Computed values

| formula | symmetry | case | functional | maximum first-shell bond length around antimony [Å] | volume strain εV [%] |
|---|---|---|---|---|---|
| monoclinic O3Sb2 | P21/m | under 2 GPa pressure | r2SCAN+D3(BJ) | 2.009 | -7.212 |